First-principles data

1. Ga$_{3}$PAs$_{2}$ (space group No. 9): GFN1-xTB (tight binding) unit-cell volume (Z = 4) 563.3 Å³